Task: estimate the r2SCAN result for Zr6Co2Al in #71.
Answer: average Bader volume per Zr atom 18.5 Å³, average Bader volume per Co atom 20.2 Å³ and average Bader volume per Al atom 25.5 Å³

Task: estimate the r2SCAN result for ordered W0.5Mo0.5Ru3 in #187.
Answer: average Bader volume per W atom 13.2 Å³, average Bader volume per Mo atom 12.6 Å³ and average Bader volume per Ru atom 14.4 Å³

Q: What does SevenNet-l3i5 (machine-learned potential) give for Ta2Ni2Au in #127?
A: The isotropic shear modulus μ (Hill approximation) is 59.53 GPa, the Young's modulus (Voigt–Reuss–Hill average) is 163.2 GPa, the elastic stiffness c11 is 283.4 GPa, the elastic stiffness c12 is 164.7 GPa, the elastic stiffness c13 is 186.3 GPa and the elastic stiffness c33 is 252.3 GPa.

Q: What does r2SCAN+rVV10 give for La2MgAlSe5 in #36?
A: The Al–Se nearest-neighbor distance is 2.35 angstrom, the Mg–Se nearest-neighbor distance is 2.65 angstrom and the La–Se nearest-neighbor distance is 3.01 angstrom.

Task: estimate the r2SCAN with HSE06 band edges result for substitutional Cl on the O site in monoclinic ZnWO4 (site 4g at 0.24 0.12 0.6).
Answer: unpaired electron count at charge +1 0.00, unpaired electron count at charge 0 1 and unpaired electron count at charge -1 0.00

Q: What does r2SCAN give for ZrO2 with a crystalline Rh3Nb overlayer, with 2 O/nm² at the interface (remark: a learned potential made the glass; this method failed its lab check)?
A: The Φm,eff is 4.391 eV.

Task: estimate the r2SCAN+rVV10 result for W(110) on CaWO4(001) (scheelite structure).
Answer: separation between the metal and substrate slabs 1.68 angstrom

Task: estimate the r2SCAN result for HfCrIr2 in #123.
Answer: reflectance at 450 nm 50 %, reflectance at 550 nm 52 %, reflectance at 633 nm 55 % and reflectance at 650 nm 55 %

Q: What does r2SCAN give for MoCrNi2 in #123?
A: The net spin moment is 0.40 Bohr magnetons per atom.

Task: estimate the HSE06 result for BaAu5In in #166.
Answer: theoretical Eg (with SOC) 0.00 eV

Q: What does r2SCAN give for Co4NiPt in Pmmm?
A: The avg. Im ε_inter for λ from 800 to 2500 nm is 51.

Task: estimate the r2SCAN result for MnRuRhZn in F-43m.
Answer: bare plasma frequency ωpl 3.18 eV, Fermi velocity vF (rms) 3.02 ×10⁵ m/s and ρ·λ 15.5 ×10⁻¹⁶ Ω m²

Q: What does G0W0 from r2SCAN give for In2Sn2Sb3 in #166 (start: r²SCAN)?
A: The hot-electron lifetime at 2 eV (G0W0) is 11.0 fs, the electron inelastic mean free path λ at 2 eV in the G0W0 approximation is 11.8 nm, the G0W0 hole lifetime at 2 eV is 6.3 fs, the inelastic scattering length of holes at 2 eV in the G0W0 approximation is 5.6 nm and the electron inelastic mean free path λ at 5 eV in the G0W0 approximation is 3.1 nm.

Q: What does r2SCAN give for ScHfInAl in #99?
A: The real part of the dielectric function at 633 nm is 1.3 and the imaginary permittivity ε″ at 633 nm is 16.

Q: What does r2SCAN give for Sr2Re6S11 in R-3c (at 300 K)?
A: The grain-interior phonon thermal conductivity parallel to a at 100 nm grain size is 1.0 W m-1 K-1, the intragrain lattice thermal conductivity along b for a grain size of 100 nm is 1.0 W m-1 K-1 and the lattice thermal conductivity along the c axis within a single 100 nm grain is 1.7 W m-1 K-1.

Task: estimate the PBEsol result for Co7Ni3 in #12.
Answer: near-Fermi-level density of states (DOS, window half-width ≈ 0.2 eV) 1.052 states/eV per atom, spin polarization near the Fermi level -70.33 % and maximum site-projected spin moment 1.688 μB

Task: estimate the HSE06 result for TaAu in #67 (at 20 GPa).
Answer: lowest zone-center optical phonon frequency (negative if imaginary) 56.89 cm-1

Task: estimate the r2SCAN result for ordered W0.75Mo0.25 in #139.
Answer: density of states at the Fermi energy including spin-orbit interaction 0.38 per eV per atom

Q: What does r2SCAN+rVV10 give for RbLiNbBr6 in #163?
A: The electron DOS effective mass is 11 m0, the effective DOS Nc (T = 300 K) is 9.4e+20 cm^-3, the E(next same-spin CB) − E(lowest CB) is 0.00 eV, the energy separation to the opposite-spin conduction band minimum is 0.46 eV, the effective mass (holes) is 13 m0 and the hole density-of-states effective mass is 10 m0.

Task: estimate the AM05 result for Mn2Co3Tl in #65.
Answer: near-Fermi-level density of states (DOS, window half-width ≈ 0.2 eV) 1.085 states/eV per atom, spin polarization near the Fermi level -0.22 % and maximum site-projected spin moment 3.153 μB

Q: What does r2SCAN+rVV10 give for LaCu2Sb2O4S2 in #139?
A: The net spin moment is 0.00 Bohr magnetons per atom.

Q: What does r2SCAN+rVV10 with HSE06 band edges give for substitutional La on the Hg site in ordered Mg0.5Hg0.5SnAs2 in #82 (in the growth that favours it most) (remark: further charges may be stable)?
A: The E_form (EF at midgap) is 1.45 eV.

Q: What does r2SCAN give for Ca2Al3 in #43?
A: The formation enthalpy is -0.28 eV atom⁻¹.

Task: estimate the DD-RSH-CAM result for F on O's site in C2H10N2O6P2Zn2 in P21/c (site 4e at 0.43 0.73 0.2).
Answer: (-1/+1) charge transition level above the VBM 6.13 eV and (-1/+1) charge transition level below the CBM 3.71 eV